Calculated properties

tetragonal BiGa$_{2}$S$_{4}$ (P4/nnc), at T = 600 K; r2SCAN meta-GGA; median free path (heat carriers) 27 nm; median speed (heat carriers) 2.0 km/s; median lifetime (heat carriers) 14 ps
tetragonal Sr$_{2}$Cu$_{4}$GeP$_{3}$ (P$\bar{4}$m2); r2SCAN meta-GGA; interband ε2 (3 eV) 11; interband ε2 (5 eV) 8.6
tetragonal SrAg$_{2}$Sb$_{2}$ (I4/mmm); r2SCAN+rVV10; states at Fermi level with spin-orbit coupling 0.43 per eV per atom
monoclinic Rb$_{2}$ZnI$_{4}$ (P2$_{1}$/m); r2SCAN+rVV10; field gradient Vzz (Zn) 0.58 ×10²¹ V/m²; field gradient's asymmetry (Zn) 0.42; quadrupole coupling size (Zn) 1.72 MHz; highest NQR line (Zn) 0.501 MHz
orthorhombic MoCoPt$_{2}$ (Pmm2), AFM ↑↓↑↓; DFT (PBEsol); density of states within about 0.4 eV of the Fermi level 1.072 states/eV per atom; largest spin moment on one atom 1.659 μB; energy relative to the parallel start 31.17 meV per Co atom
trigonal FeCrIrO$_{6}$ (P$\bar{3}$1c); r2SCAN+U; shear modulus 83.6 GPa; Young's modulus 219 GPa; Poisson ratio 0.31; density 7.13 g/cm³; hydrostatic bulk modulus 187 GPa; universal anisotropy index 0.54
La4MgZn2Ga (R-3m); r2SCAN meta-GGA; states at the Fermi level per eV per atom of its element (La 5d) 1.46; states at the Fermi level per eV per atom of its element (La 4f) 0.16; states at the Fermi level per eV per atom of its element (Zn 3d) 0.014; states at the Fermi level per eV per atom of its element (Ga 4s) 0.027; states at the Fermi level per eV per atom of its element (Ga 4p) 0.77
tetragonal Mn$_{2}$Ga$_{5}$ (P4/mbm); r2SCAN meta-GGA; width of the hyperbolic range of photon energy 0.00 eV; chroma C* 7; lightness L* 80; redness a* 0.00; yellowness b* 7; least plasma energy over polarisations 3.33 eV
tetragonal Zn$_{4}$BeS$_{5}$ (I$\bar{4}$m2); r2SCAN meta-GGA; mean phonon frequency (Zn) 155 cm-1; mean phonon frequency (Be) 433 cm-1; mean phonon frequency (S) 281 cm-1
hexagonal Al$_{2}$C (P6$_{3}$/mmc), (10$\bar{1}$0) surface plane, 13.5 Å thick layer; DFT (PBEsol) (remark: doubtful); work function 3.46 eV
tetragonal Pd$_{5}$Ag$_{2}$Te (I4mm), under uniaxial strain of +1.2% in the [001] direction; DFT (PBEsol); volume 16.1 Å³ per atom
TaNiB (P21/m); r2SCAN meta-GGA; colour CIELAB (L*) 78; colour CIELAB (a*) 0.00; colour CIELAB (b*) 2; colour CIELAB (C*) 2
BaYO(BO₃) (C2/m); r2SCAN meta-GGA; density 5.13 g/cm³; energy above competing phases 72 meV/atom; cohesive energy 6.65 eV/atom
monoclinic Rb$_{2}$La$_{2}$PaS$_{6}$ (C2/m); r2SCAN+rVV10; mean electron effective mass 3.50 electron masses
VFeB4 (P6/mmm); r2SCAN meta-GGA; reflectance (450 nm) 51 %; reflectance (550 nm) 59 %; reflectance (633 nm) 63 %; reflectance (650 nm) 63 %
monoclinic ZnGe$_{2}$F$_{6}$ (C2/c); r2SCAN meta-GGA; mean Bader charge (Zn) 1.53 e; mean Bader charge (Ge) 1.54 e; mean Bader charge (F) -0.77 e
monoclinic C$_{5}$H$_{6}$O$_{4}$S$_{3}$ (C2/c); r2SCAN+rVV10; mean Bader charge (C) 0.49 e; mean Bader charge (H) 0.30 e; mean Bader charge (O) -1.25 e; mean Bader charge (S) 0.24 e
rhombohedral Co$_{2}$AgSi$_{4}$ (R$\bar{3}$m); DFT-LDA; formation energy -0.41 eV per atom
amorphous 50Al$_{2}$O$_{3}$–50B$_{2}$O$_{3}$ (mol%); r2SCAN+rVV10 (remark: a learned potential made the glass); harmonic heat capacity (500 K) 1.11 J/(g K); harmonic heat capacity (600 K) 1.19 J/(g K)
orthorhombic KTlCu$_{2}$Cl$_{4}$ (I222); r2SCAN + SOC; valence spin splitting 0.00 meV; conduction spin splitting 250 meV; conduction spin splitting coefficient α 1.2 eV Å
orthorhombic Sr$_{3}$GeI$_{8}$ (C222); r2SCAN+rVV10; formation energy -1.49 eV per atom
orthorhombic BiMg$_{2}$MnO$_{6}$ (Cmcm); r2SCAN+U; mean Bader charge (Bi) 1.90 e; mean Bader charge (Mg) 1.76 e; mean Bader charge (Mn) 2.00 e; mean Bader charge (O) -1.24 e
rhombohedral Sc$_{3}$Ni$_{7}$Al$_{2}$ (R$\bar{3}$m); r2SCAN meta-GGA; permittivity at 633 nm (ε1) -8.0; permittivity at 633 nm (ε2) 16
Mg3ZnO4 (Cmmm), interstitial Zn, in the growth that favours it most; r2SCAN with HSE06 band edges (remark: further charges may be stable); formation energy with Fermi level in mid gap 4.48 eV
monoclinic SbO(AsO$_{4}$) (C2/c); r2SCAN meta-GGA; electronic permittivity 3.34; ionic permittivity 4.63; refractive index 1.83; birefringence 0.098; reflectance below the gap 0.086; electronic polarisability 9.83 Å³ per formula unit
KAuH2 (Immm); HSE06 hybrid DFT; calculated smallest direct gap 1.968 eV; hole mass (harmonic mean over directions) 0.516 m_e
tetragonal Hg$_{3}$BeS$_{4}$ (I$\bar{4}$2m); r2SCAN + SOC (remark: The undoped crystal's own electrons and holes change the coefficient by 10 μV/K or more up to 10¹⁸ per cm³ at 900 K, and the second set's often at heavier doping and lower temperature too. Those values hang on the gap, and on giving electrons and holes the same relaxation time. r2SCAN usually makes a gap too narrow. HSE06 gives these bands a gap of 1.38 eV); undoped Seebeck coefficient (a, 600 K) -495 μV/K; undoped Seebeck coefficient (a, 900 K) -322 μV/K; undoped Seebeck coefficient (c, 600 K) -419 μV/K; undoped Seebeck coefficient (c, 900 K) -268 μV/K
KBiMnBr6 (P-31c); r2SCAN+U+rVV10; Curie Weiss temperature -2.3 K
cubic FeCo$_{3}$ (Fm$\bar{3}$m), (111) surface plane, Fe-terminated, with Co beneath and, on the other side, Co-terminated, with Co and Co beneath; r2SCAN meta-GGA; mean surface energy 2.63 J/m²; mean tensile surface stress averaged over directions 2.1 N/m
tetragonal Ni$_{12}$AlSb$_{3}$ (P4/mmm), keeping the Ni$_{12}$AlAs$_{3}$ lattice; HSEsol; calculated band gap 0.00 eV
hexagonal TaNi$_{7}$ (P$\bar{6}$m2); DFT (PBEsol); density 11.01 g/cm³; mean distance to the nearest neighbour 2.469 Å; lattice constant a 5.033 Å; lattice constant c 4.068 Å; mean distance from the Ta site to its 12 nearest neighbours 2.523 Å
hexagonal Sc$_{3}$Pd$_{2}$AuIn$_{3}$ (P$\bar{6}$2m); r2SCAN meta-GGA; electrons per atom (filled shells, Sc 3d) 1.7; band centre from the Fermi level (filled shells, Sc 3d) -1.89 eV; electrons per atom (filled shells, Pd 4d) 9.3; band centre from the Fermi level (filled shells, Pd 4d) -3.34 eV; electrons per atom (filled shells, Au 5d) 9.5; band centre from the Fermi level (filled shells, Au 5d) -5.34 eV